DFT results

Crystal; Space group; Functional; Result
Au4SrNa; #44; PBEsol; average volume per atom 22.6 A^3/atom
Na2ThF6; P321; r2SCAN; "G-modulus 29.2 GPa; Young's modulus 75 GPa"